Calculated properties

CrAl (Cmcm) by DFT (PBEsol) -> magnetization M 0.31 Bohr magnetons per atom